crystal	space group	method	remark	total spin moment per formula unit [μB]
cubic VNiSi	F-43m	AM05	another spin order may be lower	0.92